DFT results

Formula	Space group	System	Functional	Remark	CBM effective mass [m_0]
tetragonal Al2CO	I-42d	-	r2SCAN	-	0.38
monoclinic AlGaSb2	Cm	-	PBEsol	-	0.07
monoclinic C10H4F3NO2S	P2_1/c	under an applied pressure of 6 GPa	rVV10	doubtful	7.58
rhombohedral Al2O6ScY	R-3	-	TASK	-	2.11